Computed values

r2SCAN+rVV10 predicts that InCu2BaSe4 [I-42m] has a real part of the dielectric function at 633 nm of 8.2 and a dielectric loss factor ε″ at 633 nm wavelength of 4.5.
r2SCAN meta-GGA gives Sr2Ca2P2O [I4/mmm] (at 600 K) a 50% thermal conductivity accumulation frequency at 100 nm grain size of 73 cm^-1 and a 90% thermal conductivity accumulation frequency at 100 nm grain size of 306 cm^-1.